melt-quenched amorphous SiC2N (ρ = 3.256 g/cm³) by r2SCAN+rVV10 (remark: a learned potential made the glass) -> Young's modulus 384.422 GPa, mean coordination 3.562, mean bond length 1.651 Å, formation energy -0.068 eV/atom, pressure 15.483 GPa
melt-quenched amorphous SiC4.556 (ρ = 2.931 g/cm³) by r2SCAN+rVV10 (remark: a learned potential made the glass) -> Young's modulus 387.691 GPa, mean coordination 3.660, mean bond length 1.667 Å, formation energy 0.564 eV/atom, pressure 5.254 GPa
melt-quenched amorphous Si:H (12 at.% H, ρ = 2.167 g/cm³) by r2SCAN+rVV10 (remark: a learned potential made the glass) -> Young's modulus 99.601 GPa, mean bond length 2.359 Å, formation energy 0.249 eV/atom, pressure -0.124 GPa
amorphous Si76C24 at 2.161 g/cm³ by r2SCAN+rVV10 (remark: a learned potential made the glass) -> Young's modulus 114.981 GPa, mean bond length 2.179 Å, formation energy 0.339 eV/atom, pressure -6.109 GPa
melt-quenched amorphous Si:H (42 at.% H, ρ = 1.818 g/cm³) by r2SCAN+rVV10 (remark: a learned potential made the glass) -> Young's modulus 50.577 GPa, mean coordination 3.990, mean bond length 2.344 Å, formation energy 0.172 eV/atom, pressure 1.041 GPa
melt-quenched amorphous SiN0.786 (ρ = 2.637 g/cm³) by r2SCAN+rVV10 (remark: a learned potential made the glass) -> Young's modulus 185.927 GPa, mean bond length 1.910 Å, formation energy -0.707 eV/atom, pressure -3.371 GPa
amorphous C56Si20H14N10 at 1.980 g/cm³ by r2SCAN+rVV10 (remark: a learned potential made the glass) -> Young's modulus 125.754 GPa, mean coordination 3.301, mean bond length 1.670 Å, formation energy 0.191 eV/atom, pressure -2.457 GPa